Calculated properties

According to r²SCAN+U, atacamite Cu$_{2}$(OH)$_{3}$Cl has a Cl 3p orbital occupancy per atom of 5.6 and a normalized first moment of the occupied Cl 3p projected density of states about the VBM of -1.64 eV.
At the GGA-PBEsol level, Zn$_{2}$SnGeP$_{4}$ (space group C2, monoclinic) (C2-type ordering) shows an enthalpy of formation of -0.19 eV atom⁻¹.